AuSnAs in C2, #5 | r2SCAN+SOC (remark: The undoped crystal's own electrons and holes change the coefficient by 10 μV/K or more up to 10¹⁹ per cm³ at 300 K, up to 10²⁰ at 600 K and up to 10²⁰ at 900 K, and the second set's often at heavier doping and lower temperature too. Those values, of which some even have their sign reversed, hang on the gap, and on giving electrons and holes the same relaxation time. r2SCAN usually makes a gap too narrow. HSE06 gives these bands a gap of 0.14 eV) | undoped Seebeck coefficient (300 K) -62 μV/K | undoped Seebeck coefficient (600 K) -46 μV/K | undoped Seebeck coefficient (900 K) -32 μV/K
KAlAs2S5 in P1, #1 | r2SCAN | shear modulus 11 GPa | Young's modulus 27 GPa
HfZrO4 in Pc, Mg on Hf's site next to Y on Hf's site, an ordered alloy | HSE06 (remark: Mg_Hf–Y_Hf(-3) can rearrange into a lower defect; Mg_Hf–Y_Hf can rearrange into a lower defect; shallow levels aren't counted) | lowest stable charge -3 e
FrRb2F3 in Immm | r2SCAN | hole mass (along b) 0.50 m_e
La8O8Te3Se in P4/mmm, at 600 K | r2SCAN | median speed (heat carriers along the best direction) 1.8 km/s | median lifetime (heat carriers along the best direction) 2.8 ps
NdOBiS2 in P4/nmm | rev-vdW-DF2+SOC | density of states within about 0.2 eV of the Fermi level 0.887 states/eV per atom | largest spin moment on one atom 2.763 μB | largest orbital moment on one atom, in size 2.189 μB
ordered Mg0.75Cd0.25Te in P-4m2, #115, missing tellurium atom (v(Te)), 2g site at (0, 0.5, 0.63) | r2SCAN+rVV10 with HSE06 band edges | zero phonon line (hole capture at charge +1) 1.52 eV | mean phonon energy (hole capture at charge +1) 12 meV | classical barrier to nonradiative capture (hole capture at charge +1) 0.13 eV
YSc3S6 in Cm, #8 | PET-OMAD-S+D3(BJ) (machine-learned potential) | bulk modulus 45 GPa
Sc2CuB6 in Pbam, #55 | r2SCAN | interband ε2 (3 eV) 10 | interband ε2 (5 eV) 7.7
Cs2Cd2SSe2 in C2/m, #12, (100) plane strained biaxially by +1% | r2SCAN | lowest optical phonon at the zone centre (negative if imaginary) 30.11 cm⁻¹
La2Ni3 in Cmce, #64 | r2SCAN (remark: elastically unstable) | elastic constant (C11) 121 GPa | elastic constant (C12) 71.3 GPa | elastic constant (C13) 67.8 GPa | elastic constant (C22) 97.0 GPa | elastic constant (C23) 83.1 GPa | elastic constant (C33) 102 GPa
HfSiO4(100)/ZrSe2(0001) junction | r2SCAN+rVV10 | work of separation 0.298 J/m² | shortest distance across 3.11 Å | interface dipole -0.0336 eV
Cr3Co7Ga6 in P-4m2, #115 | r2SCAN | density 8.64 g/cm³ | cohesive energy 3.89 eV/atom | states at Fermi level 0.51 per eV per atom
RbNa2H3 in Immm, #71 | LDA | lowest optical phonon at the zone centre (negative if imaginary) 79.39 cm⁻¹ | mean electronic relative permittivity 3.228 | long-wavelength refractive index (mean over directions) 1.797
K2Ni4Te3Se in Amm2, #38 | HISS | volume 23 Å³/atom
La2CoSn in R3m, #160 | PET-OMat-S (machine-learned potential) | shear modulus (Hill average) 15.43 GPa | Young's modulus (Hill average) 39.51 GPa | elastic constant C11 67.06 GPa | elastic constant C12 44.03 GPa | elastic constant C13 17.56 GPa | elastic constant C33 26.10 GPa
Nb4V2Si5 in Ibam | r2SCAN | elastic constant (C11) 384 GPa | elastic constant (C12) 137 GPa | elastic constant (C13) 104 GPa | elastic constant (C22) 416 GPa | elastic constant (C23) 85.4 GPa | elastic constant (C33) 386 GPa
GeSi9C2 in Pmm2 | r2SCAN | formation energy 0.2 eV/atom
VAu2 in Immm, #71 | r2SCAN | resistivity times mean free path along worst axis 32.8 ×10⁻¹⁶ Ω m²
AgMoOF5 in P-1, (1-24) surface | r2SCAN+rVV10 (remark: perhaps lowered by a distortion) | surface energy 0.2 J/m2
PdAu2Sn4 in C2/m, (010) surface, 4.2 Å film | r2SCAN+SOC | density of states within about 0.2 eV of the Fermi level 0.534 states/eV per atom
scheelite LiLuF4 | r2SCAN | median energy of the optical transitions 13.37 eV
rock-salt LaN in Fm-3m | HSE06 | calculated least direct gap 0.79 eV | calculated band gap with spin-orbit coupling 0.65 eV | calculated least direct gap with spin-orbit coupling 0.65 eV
monoclinic La2SiO5, missing silicon atom (v(Si)) | r2SCAN with HSE06 band edges (remark: further charges may be stable) | emission width at 300 K (electron capture at charge -3) 0.80 eV